compound; space group; case; method; remark; result
Ru5Mn2Cr; Cm, no. 8; -; r2SCAN; -; "second-order elastic constant C11 400 GPa; second-order elastic constant C12 117 GPa; second-order elastic constant C13 95.6 GPa; second-order elastic constant C22 336 GPa; second-order elastic constant C23 166 GPa; second-order elastic constant C33 370 GPa"
SnY2N; R-3m, no. 166; -; r2SCAN; -; "bare Drude plasma energy 3.86 eV; lowest principal unscreened plasma frequency 2.06 eV; ħω of the lowest plasmon 13.34 eV; plasmonic FOM (−Re ε/Im ε) at 633 nm 0.19; solar absorptance α_s (opaque) 46 %"
ZnSO4; Pnma; N on O's site, site 4c at 0.35 0.25 0.45; r2SCAN with HSE06 band edges; By its imaginary polar vibration the perfect crystal would distort at 0 K, and these numbers are for the undistorted form; "E_ZPL (electron capture, initial charge 0) 3.95 eV; lattice relaxation energy for electron capture by the 0 charge state 1.85 eV; mean phonon energy ħω for electron capture at q = 0 78 meV; classical ΔE_b for nonradiative electron capture at charge 0 0.59 eV; emission peak energy for radiative electron capture in charge state 0 2.10 eV; FWHM at 300 K of the luminescence from electron capture by a centre of charge 0 0.94 eV"
InCo2La2; Pbam, no. 55; -; r2SCAN; -; "N_5d(E_F) of La in states/(eV·La atom) 0.55; N_4f(E_F) of La in states/(eV·La atom) 0.084; N_3d(E_F) of Co in states/(eV·Co atom) 0.59; N_5s(E_F) of In in states/(eV·In atom) 0.024; N_5p(E_F) of In in states/(eV·In atom) 0.59"
film of ditantalum boride on F-terminated diamond(111); -; -; r2SCAN; -; interfacial energy γ -2.28 J/m2
La3Mg2Ag; P4/mmm; -; r2SCAN; -; "per-atom electron population of the occupied La(5d) states 2.6; barycentre of the filled part of the La 5d band referenced to the Fermi energy -1.22 eV; per-atom electron population of the occupied La(4f) states 0.1; barycentre of the filled part of the La 4f band referenced to the Fermi energy -0.81 eV; per-atom electron population of the occupied Ag(4d) states 9.7; barycentre of the filled part of the Ag 4d band referenced to the Fermi energy -5.00 eV"
PdVSe5; Cmcm; -; r2SCAN+rVV10; -; ΔH_f -0.44 eV per atom
PuAc3Rb3S8; R-3m, no. 166; -; r2SCAN+rVV10; -; V/N 33.5 Å³ per atom
TiEu2O5; Pnma, no. 62; -; r2SCAN; -; "hull distance 0.0 meV atom⁻¹; atomization energy per atom 6.22 eV per atom; calculated density 6.36 g/cm³"
C14H13N3O8; P-1; -; r2SCAN+rVV10; -; "nearest-neighbour H–O distance 0.97 Å; nearest-neighbour H–N distance 1.02 Å; nearest-neighbour C–H distance 1.08 Å; nearest-neighbour O–N distance 1.23 Å; nearest-neighbour C–O distance 1.24 Å; nearest-neighbour C–N distance 1.29 Å"
Al2MnSi(10-11) surface; P63/mmc, no. 194; top layer AlSi, then Mn and, on the other side, top layer Al, then Al; r2SCAN; -; "averaged surface energy E_surf 1.56 J/m2; isotropic part of the mean tensile surface stress 1.1 N/m"
MgB9N; R-3m; -; r2SCAN; -; "conduction band edge slope dE_c/dT at 300 K with fixed lattice parameters -0.19 meV/K; conduction band edge shift due to zero-point motion in a fixed cell -94 meV; phonon-induced CBM shift at T = 300 K in a fixed cell -129 meV"
Co3Ga; Pmmn; -; r2SCAN; -; "bandwidth of hyperbolic dispersion 0.00 eV; mean ε2 over 800–2500 nm (interband only, no Drude term) 42"
gallium phosphide/GaAs0.3125P0.6875 interface grown on GaP(001); -; -; HSE06 + spin-orbit coupling; -; "electron barrier from GaP into GaAs0.3125P0.6875 -0.00948 eV; hole barrier from GaP into GaAs0.3125P0.6875 -0.270 eV; calculated bandgap of GaP 2.22 eV; calculated bandgap of GaAs0.3125P0.6875 1.94 eV"
NaCuHgSiS4; I-4; -; LDA; -; compression modulus 72 GPa
TiHf4Sc; Amm2, no. 38; +1.2% biaxial strain parallel to (100); r2SCAN; -; lowest optical-branch frequency at the BZ center (negative for an imaginary mode) 94.09 1/cm